Simulation summary

| Formula | Symmetry | Case | Theory | MLIP migration energy for three-dimensional vacancy-mediated O diffusion [eV] |
|---|---|---|---|---|
| KTaO3 | Pm-3m | ion: O, by: vacancy, directions: 3 | a learned potential (on structures that it relaxed and DFT didn't) | 0.98 |